1. GeIrTe4 [C2/m]: r2SCAN+rVV10 mean interband ε2 from 800 to 2500 nm 28
2. KCuScS3 [P21/m]: DFT (r2SCAN) mean interband ε2 from 800 to 2500 nm 2.9
3. Sc2Ti2C3 [C2/m]: DFT (r2SCAN) mean interband ε2 from 800 to 2500 nm 21
4. Pd2InSe3 [P-3m1]: DFT (r2SCAN) mean interband ε2 from 800 to 2500 nm 34
5. YPtSi [Pnma]: DFT (r2SCAN) mean interband ε2 from 800 to 2500 nm 21
6. Ti2NbRh3 [P4/mmm]: DFT (r2SCAN) mean interband ε2 from 800 to 2500 nm 49
7. La2Pt7Al12 [P-6]: DFT (r2SCAN) mean interband ε2 from 800 to 2500 nm 40
8. Sc3RuZn2 [Cmmm]: DFT (r2SCAN) mean interband ε2 from 800 to 2500 nm 24
9. Ti5MoC6 [C2/m]: DFT (r2SCAN) mean interband ε2 from 800 to 2500 nm 18
10. Y2Pt9Al [Cmmm]: DFT (r2SCAN) mean interband ε2 from 800 to 2500 nm 48
11. Pd3PtSi2 [Pmc21]: DFT (r2SCAN) mean interband ε2 from 800 to 2500 nm 22
12. Ca2Cu3AgSb4 [P-4m2]: DFT (r2SCAN) mean interband ε2 from 800 to 2500 nm 13